First-principles data

Calculations on rhombohedral Al₂In₃As₅ (#166) with WC yield a unit cell volume (hexagonal axes) of 635.9 Å³ and a number of formula units Z of 3.